SnCdHg2Se4 in I-42m; LDA (remark: doubtful: it includes the strain energy of another functional's geometry); enthalpy of mixing ΔH<sub>mix</sub> from the I-42m end members SnHg<sub>3</sub>Se<sub>4</sub> and SnCd<sub>3</sub>Se<sub>4</sub> 2.836 meV atom⁻¹